formula	space group	functional	result
BaAl2SnO6	R32	DFT-PBEsol	conventional cell volume (hexagonal axes) 332.1 Å³; number of atoms in the cell 30
Ga2O5Pb	P2_1/c	DFT-HSE06	conventional cell volume (Z = 4) 406.1 Å³